DFT results

Calculations on Au5Nb (space group P2/m) with PBEsol+DMFT yield an electronic specific heat coefficient Cel/T of 20.082 mJ/(mol K²).

Calculations on CuAuNi2 (space group P4/mmm) with PBEsol+DMFT yield an electronic specific heat coefficient Cel/T of 37.884 mJ/(mol K²).